Calculated properties

When the (001) surface of CdZn4Se5 (I-4m2) (ending in half a plane of Zn over Se, Zn, Se and Cd, from the bulk band edges) is calculated with HSE06 hybrid DFT, the surface ionization potential (IP) is 5.99 eV.